DFT results

Crystal, Symmetry, Theory, R at λ = 450 nm [%], R at λ = 550 nm [%], R at λ = 633 nm [%], R at λ = 650 nm [%]
RhPtCu, No. 156, r²SCAN, 68, 71, 73, 74
Ir₂CuB₂, No. 139, r²SCAN, 51, 51, 49, 49